Calculated properties

1. Mg<sub>3</sub>NiO<sub>4</sub> (Pm-3m, No. 221): r2SCAN+U, quasi-harmonic to first order, at constant pressure, with the electrons' part, if any heat capacity at constant pressure at room temperature (r2SCAN+U) 153.6 J/(mol K)
2. MoO<sub>3</sub>Y (Pnma, No. 62): r2SCAN+U, quasi-harmonic to first order, at constant pressure, with the electrons' part, if any heat capacity at constant pressure at room temperature (r2SCAN+U) 100.0 J/(mol K)
3. Cr2MoO6 (P42/mnm): r2SCAN+U, quasi-harmonic to first order, at constant pressure, with the electrons' part, if any heat capacity at constant pressure at room temperature (r2SCAN+U) 162.9 J/(mol K)
4. double perovskite La<sub>2</sub>NiO<sub>6</sub>Ti: r2SCAN+U, quasi-harmonic to first order, at constant pressure, with the electrons' part, if any heat capacity at constant pressure at room temperature (r2SCAN+U) 204 J/(mol K)
5. BeFeO<sub>4</sub>Si (R-3, No. 148): r2SCAN+U, quasi-harmonic to first order, at constant pressure, with the electrons' part, if any heat capacity at constant pressure at room temperature (r2SCAN+U) 111.3 J/(mol K)
6. CuFeO<sub>3</sub> (R-3, No. 148): r2SCAN+U, quasi-harmonic to first order, at constant pressure, with the electrons' part, if any heat capacity at constant pressure at room temperature (r2SCAN+U) 97.5 J/(mol K)
7. CuNa<sub>4</sub>O<sub>3</sub> (Cc, No. 9): r2SCAN+U, quasi-harmonic to first order, at constant pressure, with the electrons' part, if any heat capacity at constant pressure at room temperature (r2SCAN+U) 175.2 J/(mol K)
8. Ti3V2O9 (C2/c): r2SCAN+U, quasi-harmonic to first order, at constant pressure, with the electrons' part, if any heat capacity at constant pressure at room temperature (r2SCAN+U) 263 J/(mol K)
9. CaMnNiO<sub>4</sub> (Pmc2<sub>1</sub>, No. 26): r2SCAN+U, quasi-harmonic to first order, at constant pressure, with the electrons' part, if any heat capacity at constant pressure at room temperature (r2SCAN+U) 135.1 J/(mol K)
10. low-temperature 2H-BaMnO<sub>3</sub>: r2SCAN+U, quasi-harmonic to first order, at constant pressure, with the electrons' part, if any heat capacity at constant pressure at room temperature (r2SCAN+U) 97.5 J/(mol K)
11. Tb2NiMnO6 (P21/c): r2SCAN+U, quasi-harmonic to first order, at constant pressure, with the electrons' part, if any heat capacity at constant pressure at room temperature (r2SCAN+U) 196 J/(mol K)
12. NiSnF6 (R-3): r2SCAN+U, quasi-harmonic to first order, at constant pressure, with the electrons' part, if any heat capacity at constant pressure at room temperature (r2SCAN+U) 167.2 J/(mol K)
13. monoclinic Gd<sub>2</sub>MoO<sub>6</sub>: r2SCAN+U, quasi-harmonic to first order, at constant pressure, with the electrons' part, if any heat capacity at constant pressure at room temperature (r2SCAN+U) 176.4 J/(mol K)
14. CuK<sub>3</sub>O<sub>2</sub> (P4<sub>1</sub>2<sub>1</sub>2, No. 92): r2SCAN+U, quasi-harmonic to first order, at constant pressure, with the electrons' part, if any heat capacity at constant pressure at room temperature (r2SCAN+U) 140.4 J/(mol K)
15. MgNiSiO4 (Imma): r2SCAN+U, quasi-harmonic to first order, at constant pressure, with the electrons' part, if any heat capacity at constant pressure at room temperature (r2SCAN+U) 119.0 J/(mol K)
16. MnAl2O4 spinel (Fd-3m): r2SCAN+U, quasi-harmonic to first order, at constant pressure, with the electrons' part, if any heat capacity at constant pressure at room temperature (r2SCAN+U) 121.8 J/(mol K) [experimental value: heat capacity 30.2 cal/(mol K) (spinel, 298 K)]